* LiGeN (#62): DFT (LDA) unit cell volume 276.3 Å³, number of atoms in the cell 12
* WTiSi2C4 (#156): MACE-MPA-0 (machine-learned potential) unit cell volume (8 atoms) 93.66 Å³
* CdZnSSe (#156): Stillinger-Weber (force field) unit cell volume (12 atoms) 285.7 Å³
* K2AcBiTe4 (#10): MACE-MPA-0 (machine-learned potential) unit cell volume (8 atoms) 318.6 Å³
* V2Pt3 (#139): DFT-PBEsol unit cell volume (Z = 2) 140.2 Å³
* Mg4SSe2Te (#160): hybrid DFT (HSE06) unit cell volume (hexagonal axes) 650.3 Å³, number of formula units Z 3, volume per atom 27.10 Å³
* 1T-titanium disulfide: DFT (LDA) unit cell volume (Z = 1) 51.97 Å³
* YPt6Ga (#123): DFT (r2SCAN) unit cell volume (8 atoms) 128.7 Å³